crystal & space group & theory & cell volume per atom [Å^3/atom] \\
\hline
rhombohedral Pb$_{3}$Bi$_{2}$Se$_{6}$ & R$\bar{3}$m, #166 & r²SCAN+rVV10 & 29 \\
tetragonal PdCuSn & I4/mmm, #139 & GGA-PBEsol & 16 \\